DFT results

formula  space group  system  method  remark  result
NiCd₅O₆  C2/m  -  DFT (PBEsol)  -  lowest optical-branch frequency at the BZ center (negative for an imaginary mode) 84.91 cm^-1
LaH₂Br  R-3m  at 6 GPa  rVV10  -  lowest optical-branch frequency at the BZ center (negative for an imaginary mode) 53.87 cm^-1
BeSr₂Sb₂  Cmc2₁  -  PET-OMat-S (machine-learned potential)  -  lowest optical-branch frequency at the BZ center (negative for an imaginary mode) 46.80 cm^-1
Tl₂SrBa₂AsP₃  Cm  -  SevenNet-0 (machine-learned potential)  -  lowest optical-branch frequency at the BZ center (negative for an imaginary mode) 36.85 cm^-1
GaIn₂Zr  I4/mmm  -  DFT-LDA  -  lowest optical-branch frequency at the BZ center (negative for an imaginary mode) 87.30 cm^-1
MnSr₂O₃  Immm  +1% uniaxial strain along [010], other dimensions held  rigid-ion Morse (force field)  doubtful: it relaxed to a cell whose proportions differ from the given one's by over 8%  lowest optical-branch frequency at the BZ center (negative for an imaginary mode) -33.87 cm^-1
In3BP4  Amm2  -  SG4  -  lowest optical-branch frequency at the BZ center (negative for an imaginary mode) 36.70 cm^-1
PtSrSi₃  I4mm  at 5 GPa  hybrid DFT (HSE06)  -  lowest optical-branch frequency at the BZ center (negative for an imaginary mode) 133.1 cm^-1
V₂LuYSe₈  I-4  +1.5% biaxial strain in the (001) plane  DFT (PBEsol)  -  lowest optical-branch frequency at the BZ center (negative for an imaginary mode) 28.82 cm^-1
Sc₃As₂S  Immm  at 5 GPa  PET-MAD-S 1.6 (machine-learned potential)  -  lowest optical-branch frequency at the BZ center (negative for an imaginary mode) 103.9 cm^-1
Zn₅S₃Te₂  I-4m2  -  DFT (r2SCAN)  -  lowest optical-branch frequency at the BZ center (negative for an imaginary mode) 46.86 cm^-1; average lattice thermal conductivity at room temperature 9.105 W/mK; lattice thermal conductivity κ⊥ (normal to c) at room temperature 10.60 W/mK; average κL at room temperature (isotopically pure) 9.417 W/mK
K2AgYI6  R3  -  DFT (PBEsol)  -  lowest optical-branch frequency at the BZ center (negative for an imaginary mode) 25.17 cm^-1; relative permittivity εr (electronic contribution, averaged over directions) 4.422; orientationally averaged refractive index in the long-wavelength limit 2.103; linear birefringence (e-ray index minus o-ray index) 0.013
ZnCaSrAs₂  Cmc2₁  -  PET-OMAD-S (machine-learned potential)  -  lowest optical-branch frequency at the BZ center (negative for an imaginary mode) 77.46 cm^-1
NbCuF₆  Fm-3m  -  DFT-LDA  -  lowest optical-branch frequency at the BZ center (negative for an imaginary mode) -102.8 cm^-1
InCuHgSiS4  I-4  on the lattice of AgCuHgSiS4  DFT (r2SCAN)  -  lowest optical-branch frequency at the BZ center (negative for an imaginary mode) -53.51 cm^-1
Cu₂LaGeSi  I4mm  -  DFT (PBEsol)  -  lowest optical-branch frequency at the BZ center (negative for an imaginary mode) 75.28 cm^-1; phonon-limited in-plane resistivity ρab at room temperature 13.68 μΩ cm; c-axis ρe-ph at room temperature 12.53 μΩ cm; dimensionless electron–phonon coupling λel-ph 0.293; conduction-electron mean free path at room temperature 12.57 nm
Fe2InB2  Cmmm  -  DFT (r2SCAN)  not the ground state  lowest optical-branch frequency at the BZ center (negative for an imaginary mode) 108.0 cm^-1
SnCuScS₃  P2₁/m  -  hybrid DFT (HSE06)  -  lowest optical-branch frequency at the BZ center (negative for an imaginary mode) 46.95 cm^-1
PdIrHf₂  Fm-3m  on the lattice of Hf2MnPd  DFT (r2SCAN)  -  lowest optical-branch frequency at the BZ center (negative for an imaginary mode) 84.78 cm^-1
GaIn₃S₄  R3m  -  rVV10  -  lowest optical-branch frequency at the BZ center (negative for an imaginary mode) 22.04 cm^-1
Mg2La2Sb2N  I4/mmm  -  DFT (PBEsol)  -  lowest optical-branch frequency at the BZ center (negative for an imaginary mode) 71.05 cm^-1; phonon-limited in-plane resistivity ρab at room temperature 19.64 μΩ cm; c-axis ρe-ph at room temperature 47.61 μΩ cm; dimensionless electron–phonon coupling λel-ph 0.221; conduction-electron mean free path at room temperature 10.26 nm
BiSn₂Ag  Cmcm  -  DFT (PBEsol)  -  lowest optical-branch frequency at the BZ center (negative for an imaginary mode) 32.07 cm^-1
NaLaSn2O6  R3  -  DFT (r2SCAN)  doubtful  lowest optical-branch frequency at the BZ center (negative for an imaginary mode) -30.58 cm^-1; relative permittivity εr (electronic contribution, averaged over directions) 4.123; orientationally averaged refractive index in the long-wavelength limit 2.031; linear birefringence (e-ray index minus o-ray index) -0.037
InCoIrLu  F-43m  -  DFT (r2SCAN)  -  lowest optical-branch frequency at the BZ center (negative for an imaginary mode) 148.8 cm^-1